1. elpasolite Cs2NaLuF6: r²SCAN electron density of states mass 0.45 m_e, effective density of conduction states at 300 K 7.7e+18 per cm³, distance to the next conduction band 1.02 eV, hole density of states mass 49 m_e, effective density of valence states at 300 K 8.5e+21 per cm³, distance to the next valence band 0.00 eV